LDA run on monoclinic Ca2N2S (space group C2/c), (010) surface, 3.9 Å slab finished: surface electron affinity χ = 3.0 eV
v2-sregTM run on Ru2PtGa3 (space group P4/mmm) finished: density of states within about 0.2 eV of the Fermi energy = 0.412 states/eV per atom
HSE06 run on hexagonal lithium strontium phosphide LiSrP (space group P63/mmc), (10-10) surface, outermost layer Li (out of LiP), subsurface P (out of LiP) and 2 Sr, from the bulk band edges finished: surface electron affinity χ = 1.2 eV
r2SCAN on a learned potential's paths run on tetragonal vanadium sulfide V5S4 (space group I4/m), v_S migration, path: the easiest that leads in all three directions finished: migration energy for three-dimensional diffusion = 3.38 eV
HSE06 run on triclinic C10H13N2O7Re (space group P-1) finished: calculated VBM–CBM gap = 4.8 eV
HSE06 run on PdGeS3 (space group C2/m), S on Ge's site (remark: further charges may be stable) finished: transition level ε(1+/0) measured from the VBM = 1.05 eV, transition level ε(1+/0) measured down from the CBM = 1.17 eV
r2SCAN+rVV10 run on triclinic C9H10NO9Sm (space group P-1) finished: N 2p PDOS per atom integrated over occupied states = 3.7, normalized first moment of the occupied N 2p projected density of states about the VBM = -6.47 eV, H 1s PDOS per atom integrated over occupied states = 0.5, normalized first moment of the occupied H 1s projected density of states about the VBM = -6.11 eV, Sm 5d PDOS per atom integrated over occupied states = 1.2, normalized first moment of the occupied Sm 5d projected density of states about the VBM = -4.54 eV
r2SCAN run on tetragonal zirconium titanium germanide ZrTi3Ge2 (space group I4mm) finished: average QTAIM atomic volume of Zr = 15.7 Å³, average QTAIM atomic volume of Ti = 13.0 Å³, average QTAIM atomic volume of Ge = 24.8 Å³
PBEsol+D3 run on trigonal InAl2As2Bi (space group P3m1) finished: lowest zone-centre optic mode frequency (negative when imaginary) = 31.70 cm^-1
r2SCAN run on orthorhombic intermetallic Pd5Pt2Cu (space group Immm) finished: L* = 89, a* value = 0.00, b* value = 4, CIELAB chroma C* = 4
r2SCAN run on tetragonal intermetallic Nb7W (space group I4/mmm) finished: average Nb Bader charge = 0.15 e, average W Bader charge = -1.03 e
r2SCAN run on orthorhombic palladium tin antimonide Pd2SnSb (space group Pbcm) finished: unscreened intraband plasma energy = 5.66 eV, lowest bare plasma energy over all polarisations = 5.51 eV, lowest plasmon energy = 14.67 eV, −Re(ε)/Im(ε) at a wavelength of 633 nm = 0.77, solar absorptivity of the opaque material = 30 %, daylight transmittance of a 10 nm film = 29 %
r2SCAN+rVV10 run on rhombohedral rubidium chromium telluride RbCrTe2 (space group R3m) finished: mean atomic volume = 31 Å3/atom
r2SCAN+U run on monoclinic BaMn(AsO4)2 (space group C2/m), at 600 kelvin finished: median group velocity of heat-carrying phonons along the direction of lowest thermal conductivity = 1.8 km s⁻¹, median relaxation time of heat-carrying phonons along the lowest-κ direction = 1.7 ps
r2SCAN+U run on cubic strontium manganese tin oxide Sr4MnSn3O12 (space group Im-3m) finished: magnitude of the Mn spin magnetic moment with spin-orbit coupling = 2.65 μB
r2SCAN run on Sc4Bi2AsSe (space group P2/m) finished: As 4s PDOS per atom integrated over occupied states = 1.6, centroid of the occupied As 4s PDOS (EF = 0) = -11.45 eV, As 4p PDOS per atom integrated over occupied states = 4.1, centroid of the occupied As 4p PDOS (EF = 0) = -3.38 eV, Se 4p PDOS per atom integrated over occupied states = 4.8, centroid of the occupied Se 4p PDOS (EF = 0) = -4.97 eV